Crystal & Symmetry & Functional & Adhesion work on the Ag(001) surface (r2SCAN meta-GGA) [J m-2] & Interface energy γ_int with the (001) face of silver from r²SCAN [J m-2] & Wetting ratio with the silver (001) surface calculated using the r²SCAN meta-GGA \\
\hline
Ba2SrO3 (barium strontium oxide) & P-3m1 & DFT (r2SCAN) & 0.36 & 1.07 & 0.18 \\